Computed values

Crystal, Symmetry, Case, Theory, Remark, Result
monoclinic ZrO2, "P21/c, monoclinic", Ta(Zr)–Mg(Zr) complex, PBE0, the host may rearrange around Mg_Zr–Ta_Zr(+1), (-1/+1) level relative to the valence band maximum 1.55 eV
SiSe2, "I-42d, tetragonal", point defect Si(Se), DD-RSH-CAM, -, (-2/-1) level relative to the valence band maximum 3.40 eV; (-2/-1) level's depth below the conduction band minimum 0.29 eV
NaKS, "Pnma, orthorhombic", point defect Na(i), HSE06, -, (0/+1) level relative to the valence band maximum 3.54 eV; (0/+1) level's depth below the conduction band minimum 0.07 eV
Ho3PrS6, "P21/m, monoclinic", point defect Zr(Pr), r2SCAN with HSE06 band edges, further charges may be stable; 4f levels left out, (0/+1) level relative to the valence band maximum 1.48 eV; (0/+1) level's depth below the conduction band minimum 0.31 eV
Ga2Si2O7, "P21/c, monoclinic", "point defect F(O), crystallographic site 4e, x/a = 0.3, y/b = 0.51, z/c = 0.15", r2SCAN with HSE06 band edges, -, (0/+1) level relative to the valence band maximum 4.42 eV; (0/+1) level's depth below the conduction band minimum 1.41 eV
TiZrBa2O6, "Fm-3m, cubic", point defect Nb(Zr), DD-RSH-CAM, further charges may be stable, (0/+1) level relative to the valence band maximum 3.99 eV
Al3GaN4, "P-43m, cubic", point defect v(Al), HSE06, -, (-3/-2) level relative to the valence band maximum 3.19 eV; (-3/-2) level's depth below the conduction band minimum 1.44 eV
HgCuAgGeS4, "I-4, tetragonal", point defect v(Ag), HSE06, -, (-1/0) level relative to the valence band maximum 0.04 eV; (-1/0) level's depth below the conduction band minimum 0.99 eV
Na5Hf2F13, C2/m, "Hf on Na's site, site 2a at 0 0 0", r2SCAN with HSE06 band edges, -, (-1/0) level relative to the valence band maximum 7.96 eV; (-1/0) level's depth below the conduction band minimum 1.06 eV; (-2/-1) level relative to the valence band maximum 8.98 eV; (-2/-1) level's depth below the conduction band minimum 0.04 eV
Bi3LaTe6, "P21/m, monoclinic", "point defect N(Te), crystallographic site 2e, x/a = 0.97, y/b = 0.25, z/c = 0.11", HSE06, -, (-1/0) level relative to the valence band maximum 0.00 eV; (-1/0) level's depth below the conduction band minimum 1.13 eV
Ba2CaAl2P4, C2/m, La on Ba's site, r2SCAN+rVV10 with HSE06 band edges, -, (0/+1) level relative to the valence band maximum 1.00 eV; (0/+1) level's depth below the conduction band minimum 0.02 eV
monoclinic HfO2, "P21/c, monoclinic", Ba(Hf)–Al(Hf) complex, PBE0, the host may rearrange around Al_Hf–Ba_Hf(-1), (-3/-1) level relative to the valence band maximum 2.69 eV
distorted perovskite HfSrS3, -, "point defect N(S), Wyckoff site 4c, atomic coordinates 0.48, 0.25, 0.59", HSE06, -, (-1/+3) level relative to the valence band maximum 0.52 eV; (-1/+3) level's depth below the conduction band minimum 1.81 eV
NbLaCa2O6, "Pc, monoclinic", point defect Ca(La), DD-RSH-CAM, -, (0/+1) level relative to the valence band maximum 1.67 eV; (0/+1) level's depth below the conduction band minimum 4.73 eV; (-1/0) level relative to the valence band maximum 1.75 eV; (-1/0) level's depth below the conduction band minimum 4.66 eV
brannerite-type V2ZnO6, -, point defect Mo(V), HSE06, further charges may be stable, (0/+1) level relative to the valence band maximum 2.85 eV; (0/+1) level's depth below the conduction band minimum 0.97 eV
Ti4Lu2O11, "C2/c, monoclinic", point defect Ti(i), r2SCAN with HSE06 band edges, further charges may be stable, (+3/+4) level relative to the valence band maximum 3.37 eV; (+3/+4) level's depth below the conduction band minimum 1.43 eV; (+2/+3) level relative to the valence band maximum 3.61 eV; (+2/+3) level's depth below the conduction band minimum 1.20 eV; (-1/+2) level relative to the valence band maximum 4.15 eV; (-1/+2) level's depth below the conduction band minimum 0.66 eV